Simulation summary

When Al replacing Si in beta-Y2Si2O7 [C2/m] (in the growth that favours it most) is calculated with r²SCAN with HSE06 band edges, the E_form at the VBM (q = +2) is 2.86 eV, the E_form at the VBM (q = +1) is 2.35 eV, the E_form at the VBM (q = 0) is 2.23 eV and the E_form at the VBM (q = -1) is 3.52 eV. We ran r²SCAN with HSE06 band edges on H at an interstitial site in Y2O4 [C2/m] (in equilibrium with the phases into which the crystal would decompose) (remark: further charges may be stable) and found that its E_form at the VBM (q = +1) is -0.18 eV, its E_form at the VBM (q = 0) is 2.11 eV and its E_form at the VBM (q = -1) is 4.24 eV. We ran r²SCAN+rVV10 with HSE06 band edges on Se on Cl's site in AlICl6 [P21] (site 2a at 0.31 0.71 0.47, in equilibrium with the phases into which the crystal would decompose) (remark: further charges may be stable) and found that its E_form at the VBM (q = 0) is 2.82 eV and its E_form at the VBM (q = -1) is 4.91 eV. When Ge on Ga's site in zinc-blende GaAs [F-43m] (in the growth that favours it most) is calculated with r²SCAN with HSE06 band edges (remark: further charges may be stable), the E_form at the VBM (q = +1) is -0.32 eV, the E_form at the VBM (q = 0) is 1.03 eV and the E_form at the VBM (q = -1) is 2.92 eV. We ran r²SCAN with HSE06 band edges on Mg replacing Al in ordered Sc0.125Al0.875N [Cm] (site 2a at 0.51 0 0.01, in the growth that favours it most) (remark: further charges may be stable) and found that its E_form at the VBM (q = +1) is 2.15 eV, its E_form at the VBM (q = 0) is 1.84 eV and its E_form at the VBM (q = -1) is 2.96 eV. When N at an interstitial site in 2H-WS2 (in the growth that favours it most) is calculated with r²SCAN+rVV10 with HSE06 band edges, the E_form at the VBM (q = +1) is 3.76 eV, the E_form at the VBM (q = 0) is 3.54 eV and the E_form at the VBM (q = -1) is 4.21 eV. We ran r²SCAN with HSE06 band edges on Cl on O's site in ZnO [F-43m] (in the growth that favours it most) (remark: further charges may be stable) and found that its E_form at the VBM (q = +1) is -1.44 eV. We ran r²SCAN with HSE06 band edges on Sr on the Cu site in strontium copper scandium sulfide (SrCuScS3) [Cmcm] (in the growth that favours it most) and found that its E_form at the VBM (q = +1) is 3.36 eV and its E_form at the VBM (q = 0) is 5.21 eV. We ran r²SCAN+rVV10 with HSE06 band edges on Bi on P's site in Ca6Bi2AsP [P21/c] (in the growth that favours it most) and found that its E_form at the VBM (q = +2) is 0.86 eV, its E_form at the VBM (q = +1) is 0.73 eV, its E_form at the VBM (q = 0) is 0.91 eV and its E_form at the VBM (q = -2) is 4.43 eV. We ran r²SCAN with HSE06 band edges on Mg replacing Ga in ordered CuGa0.5Al0.5O2 [P-3m1] (in the growth that favours it most) (remark: further charges may be stable) and found that its E_form at the VBM (q = -1) is 1.32 eV. We ran r²SCAN with HSE06 band edges on Cu replacing Mg in MgP2O6 [C2/c] (site 4c at 0.25 0.25 0, in the growth that favours it most) and found that its E_form at the VBM (q = -1) is 4.86 eV. When interstitial Ag in delafossite AgAlO2 [R-3m] (in equilibrium with the phases into which the crystal would decompose) is calculated with r²SCAN with HSE06 band edges, the E_form at the VBM (q = +1) is 3.52 eV. We ran r²SCAN with HSE06 band edges on Sm on Ba's site in Ba3MgSb2O9 [P63/mmc] (site 2b at 0 0 0.25, in the growth that favours it most) and found that its E_form at the VBM (q = +1) is -1.42 eV and its E_form at the VBM (q = -1) is 7.12 eV. We ran r²SCAN+rVV10 with HSE06 band edges on Ti replacing Ta in silver tantalum sulfide (Ag3TaS4) [P-43m] (in the growth that favours it most) (remark: further charges may be stable) and found that its E_form at the VBM (q = 0) is 1.13 eV and its E_form at the VBM (q = -1) is 1.53 eV. We ran r²SCAN with HSE06 band edges on Si replacing Ga in GaZnON [Pca21] (in equilibrium with the phases into which the crystal would decompose) (remark: further charges may be stable) and found that its E_form at the VBM (q = +1) is -1.73 eV and its E_form at the VBM (q = 0) is 0.92 eV. We ran r²SCAN+rVV10 with HSE06 band edges on Zr replacing Sb in rhombohedral SbI3 (in equilibrium with the phases into which the crystal would decompose) and found that its E_form at the VBM (q = +1) is -1.04 eV, its E_form at the VBM (q = 0) is 0.73 eV, its E_form at the VBM (q = -1) is 2.56 eV, its E_form at the VBM (q = -2) is 4.57 eV and its E_form at the VBM (q = -3) is 6.94 eV. When Ge replacing As in magnesium copper arsenide (MgCuAs) [P4/nmm] (in the growth that favours it most) is calculated with r²SCAN with HSE06 band edges, the E_form at the VBM (q = 0) is 0.93 eV and the E_form at the VBM (q = -1) is 0.94 eV. We ran r²SCAN with HSE06 band edges on a vacant Ca site in orthorhombic perovskite HfCaS3 (in the growth that favours it most) (remark: further charges may be stable) and found that its E_form at the VBM (q = +4) is 0.53 eV, its E_form at the VBM (q = +2) is 0.69 eV, its E_form at the VBM (q = 0) is 2.23 eV and its E_form at the VBM (q = -2) is 3.40 eV. When a vacant Te site in thallium bismuth telluride (TlBiTe2) [R-3m] (in the growth that favours it most) is calculated with r²SCAN+rVV10 with HSE06 band edges (remark: further charges may be stable), the E_form at the VBM (q = +2) is 0.50 eV, the E_form at the VBM (q = +1) is 1.04 eV, the E_form at the VBM (q = 0) is 1.36 eV, the E_form at the VBM (q = -1) is 2.13 eV and the E_form at the VBM (q = -2) is 2.41 eV. We ran r²SCAN+rVV10 with HSE06 band edges on a vacant Bi site in Bi4GeTe7 [P-3m1] (site 2d at 1/3 2/3 0.15, in the growth that favours it most) and found that its E_form at the VBM (q = +1) is 1.00 eV, its E_form at the VBM (q = 0) is 1.68 eV and its E_form at the VBM (q = -3) is 1.74 eV. We ran r²SCAN+rVV10 with HSE06 band edges on interstitial H in Cd5SeS4 [R3m] (in the growth that favours it most) and found that its E_form at the VBM (q = +1) is 0.50 eV and its E_form at the VBM (q = -1) is 3.67 eV. We ran r²SCAN with HSE06 band edges on a vacant Ba site in barium niobium oxide (Ba2Nb2O7) [Cmc21] (site 4a at 0 0.05 0, in the growth that favours it most) and found that its E_form at the VBM (q = +2) is 1.42 eV, its E_form at the VBM (q = +1) is 2.07 eV, its E_form at the VBM (q = 0) is 3.15 eV and its E_form at the VBM (q = -2) is 5.59 eV. When F replacing O in Ba3Si2B6O16 [P-1] (site 2i at 0.2 0.32 0.99, in the growth that favours it most) is calculated with r²SCAN with HSE06 band edges, the E_form at the VBM (q = +1) is -2.96 eV, the E_form at the VBM (q = 0) is 2.12 eV and the E_form at the VBM (q = -1) is 6.49 eV. When the Te self-interstitial in Ba2OTe [P4/nmm] (in the growth that favours it most) is calculated with r²SCAN+rVV10 with HSE06 band edges, the E_form at the VBM (q = 0) is 2.46 eV, the E_form at the VBM (q = -1) is 4.76 eV and the E_form at the VBM (q = -2) is 7.07 eV.